Mn2NiGaC (space group P4/mmm, #123) by DFT (r2SCAN) -> average QTAIM charge of Mn 0.76 e, average QTAIM charge of Ni 0.12 e, average QTAIM charge of Ga -0.21 e, average QTAIM charge of C -1.42 e
SrCaYBiO6 (space group P-1, #2), 300 K by DFT (r2SCAN) -> force from third-order IFCs as % of that from second-order IFCs at classical thermal displacements 16, 4ph percentage of the scattering rate of heat-carrying modes 22, coherence contribution to lattice thermal conductivity in percent 24
orthorhombic inverse perovskite Ca3SiO (space group Pnma, #62), 2p core orbital of silicon, reference: silicon, in space group 227 by DFT (r2SCAN) -> binding energy relative to the valence band maximum 97.85 eV, core-level shift -0.94 eV, initial-state core-level shift -0.72 eV, screening contribution to the core-level shift -0.21 eV
ScF3(110) on top of Sb2S3(100) by r2SCAN+rVV10 -> work of interfacial separation 0.396 J/m², shortest interatomic distance across the interface 2.81 angstrom, interfacial dipole shift 1.14 eV
Ca2MnNpO6 (space group R-3, #148) by r2SCAN+U -> average Bader volume of Ca 12.4 Å3, average Bader volume of Mn 9.0 Å3, average Bader volume of Np 14.1 Å3, average Bader volume of O 14.1 Å3
Ca2MnI6, Cu on the Mn site (CuMn) in a sheet, 1 of 4 replaced by hybrid DFT (HSE06) (remark: doubtful: the cell's symmetry or starting geometry may have kept it from a lower structure) -> electron affinity (EA) 5.85 eV
LiZrCu4 (space group F-43m, #216) by BLYP -> frequency of the lowest Γ-point optical mode (negative values denote imaginary frequencies) 105.2 1/cm
Zn2NI (space group Pnma, #62) by DFT (r2SCAN) -> electronic contribution to the dielectric constant from r2SCAN 5.97